First-principles data

When Rb3ThCl7 (Cm) is calculated with r2SCAN+rVV10, the energy above the hull (EAH) is 50 meV/atom, the cohesion energy is 4.08 eV/atom, the crystallographic density D_x is 3.28 g/cm3 and the energy of formation including the spin-orbit interaction is -2.439 eV/atom.
We ran r2SCAN+U on Ba5Mn3O12Cl (P63/m) and found that its energy above the hull (EAH) is 0.0 meV/atom and its crystallographic density D_x is 4.84 g/cm3.
We ran r2SCAN+rVV10 on In3SeBr7 (P3m1) and found that its energy above the hull (EAH) is 14 meV/atom, its cohesion energy is 2.86 eV/atom and its crystallographic density D_x is 4.99 g/cm3.
When TlCaSbI6 (P312) is calculated with r2SCAN+rVV10, the energy above the hull (EAH) is 38 meV/atom, the cohesion energy is 2.70 eV/atom, the crystallographic density D_x is 4.78 g/cm3 and the energy of formation including the spin-orbit interaction is -0.876 eV/atom.